Simulation summary

When Li2Mg3PuO6 (space group No. 12) is calculated with r2SCAN, the magnetization M is 0.33 μB per atom.
We ran r2SCAN on Be2BPN4 (space group No. 82) and found that its magnetization M is 0.00 μB per atom.
When Li2MnSnS4 (space group No. 7) is calculated with r2SCAN, the magnetization M is 0.00 μB per atom.
When K2Cu2IrO6 (space group No. 166) is calculated with r2SCAN+U, the magnetization M is 0.00 μB per atom.